Simulation summary

Task: estimate the r²SCAN result for Ca2 P3 Pt7 Zn1 [I-4m2].
Answer: σ_abs/V for a small spherical nanoparticle in water at λ = 400–700 nm 17 μm²/μm³ and σ_abs/V for a small spherical nanoparticle in water at λ = 700–1350 nm 3.2 μm²/μm³

Task: estimate the r²SCAN result for Cu1 Ge2 Zr1 [P4/nmm].
Answer: σ_abs/V for a small spherical nanoparticle in water at λ = 400–700 nm 13 μm²/μm³ and σ_abs/V for a small spherical nanoparticle in water at λ = 700–1350 nm 4.8 μm²/μm³

Task: estimate the r²SCAN+rVV10 result for Sn1 Te1 U1 [P4/nmm].
Answer: σ_abs/V for a small spherical nanoparticle in water at λ = 400–700 nm 15 μm²/μm³ and σ_abs/V for a small spherical nanoparticle in water at λ = 700–1350 nm 7.0 μm²/μm³

Task: estimate the r²SCAN result for Ga4 Sn1 [C2/m].
Answer: σ_abs/V for a small spherical nanoparticle in water at λ = 400–700 nm 7.6 μm²/μm³ and σ_abs/V for a small spherical nanoparticle in water at λ = 700–1350 nm 1.7 μm²/μm³